Task: estimate the PBEsol+DMFT result for FeSn8 [P-62m].
Answer: Sommerfeld coefficient γ 18.603 mJ/(mol K²)

Task: estimate the r2SCAN+rVV10 result for Zn–B–Ge–Si–O glass (16.1 at.% Zn, 9.7 at.% B, 7.3 at.% Ge, 7.3 at.% Si and 59.7 at.% O) (remark: a learned potential made the glass).
Answer: vibrational entropy S_vib at 300 K 2.14 k_B per atom and zero point energy EZP 90.0 meV/atom

Task: estimate the r2SCAN+rVV10 result for SiC:H glass (12 at.% Si, 55 at.% C and 33 at.% H, 2.372 g/cc) (remark: a learned potential made the glass; the glass is under strong stress).
Answer: vibrational entropy S_vib at 300 K 0.746 k_B per atom and zero point energy EZP 200 meV/atom

Q: What does DFT (r2SCAN) give for VIr5Al4 [P4/mmm]?
A: The ΔE_hull is 15 meV/atom, the cohesion energy is 6.40 eV per atom, the DOS at the Fermi level is 0.21 per eV per atom, the unenhanced Sommerfeld coefficient γ is 5.0 mJ/(mol K²), the mass per unit volume is 13.76 g/cm³ and the DFT+SOC formation energy is -0.912 eV per atom.

Q: What does DFT (r2SCAN) give for Ra2ZnPoO6 [Fm-3m]?
A: The ΔE_hull is 0.0 meV/atom, the cohesion energy is 4.27 eV per atom, the DOS at the Fermi level is 0.03 per eV per atom, the unenhanced Sommerfeld coefficient γ is 0.8 mJ/(mol K²), the mass per unit volume is 9.14 g/cm³ and the DFT+SOC formation energy is -1.835 eV per atom.

Task: estimate the DFT (r2SCAN) result for MgPd3Ag2 [Cmmm].
Answer: ΔE_hull 16 meV/atom, cohesion energy 3.61 eV per atom, DOS at the Fermi level 0.20 per eV per atom, unenhanced Sommerfeld coefficient γ 2.76 mJ/(mol K²) and mass per unit volume 9.74 g/cm³

Task: estimate the DFT (r2SCAN) result for Pd8Ga2As [C2/m].
Answer: ΔE_hull 21 meV/atom, cohesion energy 4.24 eV per atom, DOS at the Fermi level 0.32 per eV per atom, unenhanced Sommerfeld coefficient γ 8.1 mJ/(mol K²) and mass per unit volume 10.58 g/cm³

Task: estimate the r2SCAN+rVV10 result for Sr11Bi10 [I4/mmm].
Answer: ΔE_hull 0.0 meV/atom, cohesion energy 3.29 eV per atom, DOS at the Fermi level 0.23 per eV per atom, unenhanced Sommerfeld coefficient γ 11.3 mJ/(mol K²), mass per unit volume 6.72 g/cm³ and DFT+SOC formation energy -1.050 eV per atom

Q: What does DFT (r2SCAN) give for Zr2Co2Ir [Immm]?
A: The ΔE_hull is 154 meV/atom, the cohesion energy is 5.98 eV per atom, the DOS at the Fermi level is 0.76 per eV per atom, the unenhanced Sommerfeld coefficient γ is 8.95 mJ/(mol K²), the mass per unit volume is 10.39 g/cm³ and the DFT+SOC formation energy is -0.391 eV per atom.

Q: What does DFT (r2SCAN) give for CaAuZn2Ge [I4mm]?
A: The ΔE_hull is 0.0 meV/atom, the cohesion energy is 2.98 eV per atom, the DOS at the Fermi level is 0.28 per eV per atom, the unenhanced Sommerfeld coefficient γ is 3.35 mJ/(mol K²), the mass per unit volume is 7.59 g/cm³ and the DFT+SOC formation energy is -0.523 eV per atom.

Task: estimate the PBEsol+DMFT result for V3PtB4 [Pmmm].
Answer: Sommerfeld coefficient γ 20.728 mJ/(mol K²)

Q: What does DFT (r2SCAN) give for SrGeO3 [P212121]?
A: The constant-volume heat capacity (Cv, 50 K) is 22.0 J/(mol K), the constant-volume heat capacity (Cv, 100 K) is 48.5 J/(mol K), the constant-volume heat capacity (Cv, 200 K) is 79.5 J/(mol K), the constant-volume heat capacity (Cv, 298 K) is 96.0 J/(mol K), the constant-volume heat capacity (Cv, 600 K) is 115.0 J/(mol K) and the constant-volume heat capacity (Cv, 1000 K) is 121.0 J/(mol K).

Task: estimate the DFT-PBEsol result for AlB4P4Sb [I-4].
Answer: minimum optical phonon frequency ω_min at the Γ point (imaginary modes negative) 187.1 cm-1, relative permittivity εr (electronic contribution, averaged over directions) 10.91, αV/3 (300 K) 3.297 ppm/°C, Gruneisen gamma at 300 K 0.661, heat capacity at constant pressure (300 K) 171.5 J/(mol K) and entropy S at T = 298.15 K 145.6 J/(mol K)

Q: What does r2SCAN+rVV10 give for Au5Bi2Sb2 [C2/m]?
A: The ΔE_hull is 89 meV/atom, the cohesion energy is 3.24 eV per atom, the DOS at the Fermi level is 0.36 per eV per atom, the unenhanced Sommerfeld coefficient γ is 7.56 mJ/(mol K²), the mass per unit volume is 12.5 g/cm³ and the DFT+SOC formation energy is 0.089 eV per atom.

Q: What does DFT (r2SCAN) give for Zr2TiAg [P4/mmm]?
A: The ΔE_hull is 24 meV/atom, the cohesion energy is 4.78 eV per atom, the DOS at the Fermi level is 0.80 per eV per atom, the unenhanced Sommerfeld coefficient γ is 7.56 mJ/(mol K²) and the mass per unit volume is 6.99 g/cm³.

Task: estimate the r2SCAN+U result for rutile NiF2 [P42/mnm].
Answer: vibrational entropy S_vib at T = 50 K 3.0 J/(mol K), vibrational entropy S_vib at T = 100 K 14.1 J/(mol K), vibrational entropy S_vib at T = 200 K 41.4 J/(mol K), vibrational entropy S_vib at T = 298 K 64.5 J/(mol K), vibrational entropy S_vib at T = 600 K 111.9 J/(mol K) and vibrational entropy S_vib at T = 1000 K 148.8 J/(mol K)
Experimentally, NiF2 (P42/mnm) has a standard entropy of 73.6 J/(mol K) (298 K).